{"formula": "Y2Pt2BiSb", "sg": "R3m", "xc": "rev-vdW-DF2", "conventional cell volume (hexagonal axes) [Å³]": 447.4, "number of formula units Z": 3, "volume per atom [Å³]": 24.85}
{"formula": "Cu2SnSiS4", "sg": "I-42m, #121", "xc": "HSE06", "conventional cell volume [Å³]": 323.5, "number of formula units Z": 2}
{"formula": "Ti9In3C2", "sg": "P-3m1, #164", "xc": "r2SCAN", "conventional cell volume (14 atoms) [Å³]": 225.4}
{"formula": "SrCd2Bi2", "sg": "P-3m1, #164", "xc": "r2SCAN+SOC", "conventional cell volume (5 atoms) [Å³]": 164.0}
{"formula": "Pd2Cu3Zn4In", "sg": "R3m", "xc": "r2SCAN", "conventional cell volume (hexagonal axes, 30 atoms) [Å³]": 420.0}
{"formula": "Sc2IrNi3", "sg": "R-3m, #166", "xc": "SOGGA11", "conventional cell volume (hexagonal axes) [Å³]": 273.1, "number of atoms in the cell": 18}
{"formula": "Sr3SiO", "sg": "Pnma", "xc": "r2SCAN+rVV10", "conventional cell volume [Å³]": 506.4, "number of formula units Z": 4}
{"formula": "TlF", "sg": "Pbcm, #57", "xc": "rev-vdW-DF2", "conventional cell volume (8 atoms) [Å³]": 172.7}
{"formula": "BaMn2F6", "sg": "P-31m, #162", "xc": "r2SCAN+U", "conventional cell volume (9 atoms) [Å³]": 150.5}
{"formula": "Y2CS", "sg": "R3m, #160", "xc": "MS1", "conventional cell volume (hexagonal axes) [Å³]": 231.4, "number of atoms in the cell": 12}
{"formula": "chalcopyrite CuAlS2", "xc": "PBEsol", "conventional cell volume (Z = 4) [Å³]": 288.4}
{"formula": "TaRu", "sg": "P2/m, #10", "xc": "r2SCAN", "conventional cell volume (Z = 6) [Å³]": 189.4, "volume per atom [Å³]": 15.78}
{"formula": "TiTaNb6", "sg": "Amm2, #38", "xc": "PBEsol", "conventional cell volume [Å³]": 278.6, "number of atoms in the cell": 16, "volume per atom [Å³]": 17.41}
{"formula": "Sc2In3YN6", "sg": "P3m1", "xc": "r2SCAN", "conventional cell volume (12 atoms) [Å³]": 151.1, "volume per atom [Å³]": 12.59}
{"formula": "Bi2O3", "sg": "Fd-3m, #227", "xc": "PBE", "conventional cell volume [Å³]": 1522, "number of formula units Z": 16}
{"formula": "TiNiGe2", "sg": "Pmn21", "xc": "PBEsol", "conventional cell volume (Z = 2) [Å³]": 114.5}
{"formula": "VPtNi", "sg": "Imm2, #44", "xc": "PBEsol", "conventional cell volume [Å³]": 75.89, "number of atoms in the cell": 6}
{"formula": "Al8SiSb6Te", "sg": "F-43m, #216", "xc": "r2SCAN", "conventional cell volume [Å³]": 1836, "number of formula units Z": 4, "volume per atom [Å³]": 28.68}
{"formula": "Cd2Zn2SeTe3", "sg": "Pmm2, #25", "xc": "PET-OMat-S+D3(BJ) (machine-learned potential)", "conventional cell volume [Å³]": 238.4, "number of formula units Z": 1}
{"formula": "Ga3SeS2", "sg": "P-1, #2", "xc": "HSE06+D3(BJ)", "conventional cell volume (Z = 2) [Å³]": 262.2, "volume per atom [Å³]": 21.85}
{"formula": "Ru4ZnGa5", "sg": "P4/mmm, #123", "xc": "r2SCAN", "conventional cell volume [Å³]": 137.4, "number of atoms in the cell": 10, "volume per atom [Å³]": 13.74}
{"formula": "HgCuSTe", "sg": "R3m, #160", "xc": "r2SCAN", "conventional cell volume (hexagonal axes, Z = 6) [Å³]": 598.0, "volume per atom [Å³]": 24.92}
{"formula": "Sn2Pb13Si", "sg": "P3m1, #156", "xc": "PBEsol", "conventional cell volume [Å³]": 620.7, "number of formula units Z": 1}
{"formula": "EuTa2S6", "sg": "I4/mmm, #139", "xc": "r2SCAN", "conventional cell volume (Z = 2) [Å³]": 479.5}
{"formula": "ZnGeN2", "sg": "R3m", "xc": "PET-OMat-S (machine-learned potential)", "conventional cell volume (hexagonal axes) [Å³]": 143.4, "number of formula units Z": 3, "volume per atom [Å³]": 11.95}
{"formula": "YAl3N4", "sg": "P63mc", "xc": "r2SCAN", "conventional cell volume [Å³]": 194.1, "number of formula units Z": 2, "volume per atom [Å³]": 12.13}
{"formula": "Fe2P-type Pt2Ge", "sg": "P-62m", "xc": "r2SCAN", "conventional cell volume [Å³]": 139.3, "number of atoms in the cell": 9, "volume per atom [Å³]": 15.48}
{"formula": "YNbF6", "sg": "P63/mmc", "xc": "r2SCAN", "conventional cell volume (Z = 4) [Å³]": 624.6}
{"formula": "Mg2SiO4", "sg": "Pbam, #55", "xc": "PBEsol", "conventional cell volume [Å³]": 123.7, "number of atoms in the cell": 14}
{"formula": "Li3Al2GaO6", "sg": "C2/m, #12", "xc": "revPBE", "conventional cell volume (24 atoms) [Å³]": 211.0}
{"formula": "Cs2AgF3", "sg": "Immm, #71", "xc": "PET-MAD-S 1.6 (machine-learned potential)", "conventional cell volume [Å³]": 266.8, "number of atoms in the cell": 12, "volume per atom [Å³]": 22.23}
{"formula": "Ba3Ge2Sb4", "sg": "P2_1/c, #14", "xc": "r2SCAN+rVV10", "conventional cell volume (36 atoms) [Å³]": 1311}